First-principles data

We ran r2SCAN + spin-orbit coupling on mobile holes (h⁺) in MgZnSe$_2$ in P3m1, #156 and found that its Seebeck coefficient S at T = 900 K and doping concentration 1e+18 cm⁻³ is 700 μV K⁻¹, its Seebeck coefficient S at T = 900 K and doping concentration 1e+19 cm⁻³ is 503 μV K⁻¹, its Seebeck coefficient S at T = 900 K and doping concentration 1e+20 cm⁻³ is 308 μV K⁻¹ and its Seebeck coefficient S at T = 900 K and doping concentration 1e+21 cm⁻³ is 140 μV K⁻¹.

We ran r2SCAN + spin-orbit coupling on holes in TlTbS2 in R-3m and found that its Seebeck coefficient S at T = 900 K and doping concentration 1e+18 cm⁻³ is 523 μV K⁻¹, its Seebeck coefficient S at T = 900 K and doping concentration 1e+19 cm⁻³ is 327 μV K⁻¹ and its Seebeck coefficient S at T = 900 K and doping concentration 1e+20 cm⁻³ is 152 μV K⁻¹.

When mobile holes (h⁺) in ZnInGaTeSe$_3$ in P1, #1 is calculated with r2SCAN + spin-orbit coupling, the Seebeck coefficient S at T = 900 K and doping concentration 1e+18 cm⁻³ is 674 μV K⁻¹, the Seebeck coefficient S at T = 900 K and doping concentration 1e+19 cm⁻³ is 477 μV K⁻¹, the Seebeck coefficient S at T = 900 K and doping concentration 1e+20 cm⁻³ is 288 μV K⁻¹ and the Seebeck coefficient S at T = 900 K and doping concentration 1e+21 cm⁻³ is 133 μV K⁻¹.

When n-type carriers in Hg$_2$BeTe$_3$ in Cmc2$_1$, #36 is calculated with HSE06 + spin-orbit coupling, the Seebeck coefficient S at T = 900 K and doping concentration 1e+18 cm⁻³ is -375 μV K⁻¹, the Seebeck coefficient S at T = 900 K and doping concentration 1e+19 cm⁻³ is -209 μV K⁻¹ and the Seebeck coefficient S at T = 900 K and doping concentration 1e+20 cm⁻³ is -131 μV K⁻¹.

When electrons in GeTe in Pnma is calculated with r2SCAN + spin-orbit coupling (remark: The undoped crystal's own electrons and holes change the coefficient by 10 μV/K or more up to 10¹⁹ per cm³ at 600 K and up to 10¹⁹ at 900 K, and the second set's often at heavier doping and lower temperature too. Those values hang on the gap, and on giving electrons and holes the same relaxation time. r2SCAN usually makes a gap too narrow. HSE06 gives these bands a gap of 0.48 eV), the Seebeck coefficient S at T = 900 K and doping concentration 1e+18 cm⁻³ is -65 μV K⁻¹, the Seebeck coefficient S at T = 900 K and doping concentration 1e+19 cm⁻³ is -147 μV K⁻¹, the Seebeck coefficient S at T = 900 K and doping concentration 1e+20 cm⁻³ is -190 μV K⁻¹ and the Seebeck coefficient S at T = 900 K and doping concentration 1e+21 cm⁻³ is -82 μV K⁻¹.

We ran HSE06 + spin-orbit coupling on n-type carriers in In$_3$GaN$_4$ in Cm, #8 and found that its Seebeck coefficient S at T = 900 K and doping concentration 1e+18 cm⁻³ is -352 μV K⁻¹ and its Seebeck coefficient S at T = 900 K and doping concentration 1e+19 cm⁻³ is -172 μV K⁻¹.

We ran r2SCAN + spin-orbit coupling on mobile holes (h⁺) in Ba$_2$SrMoO$_6$ in C2/m, #12 and found that its Seebeck coefficient S at T = 900 K and doping concentration 1e+18 cm⁻³ is 848 μV K⁻¹, its Seebeck coefficient S at T = 900 K and doping concentration 1e+19 cm⁻³ is 649 μV K⁻¹, its Seebeck coefficient S at T = 900 K and doping concentration 1e+20 cm⁻³ is 452 μV K⁻¹ and its Seebeck coefficient S at T = 900 K and doping concentration 1e+21 cm⁻³ is 258 μV K⁻¹.

We ran r2SCAN + spin-orbit coupling on n-type carriers in PbTi$_2$O$_5$ in Pmmn, #59 and found that its Seebeck coefficient S at T = 900 K and doping concentration 1e+18 cm⁻³ is -732 μV K⁻¹, its Seebeck coefficient S at T = 900 K and doping concentration 1e+19 cm⁻³ is -533 μV K⁻¹, its Seebeck coefficient S at T = 900 K and doping concentration 1e+20 cm⁻³ is -335 μV K⁻¹ and its Seebeck coefficient S at T = 900 K and doping concentration 1e+21 cm⁻³ is -138 μV K⁻¹.